Computed values

La4Sn2Br3 (P-3m1) by optB86b-vdW => interlayer sliding barrier 2.58 meV/Å², interlayer slip barrier (harder-to-shear interface if there are two) 2.58 meV/Å²